DFT results

With r2SCAN+rVV10, we obtain for Mn2LiCsP2 (space group P4/nmm) an average volume per atom of 21.2 Å³ per atom.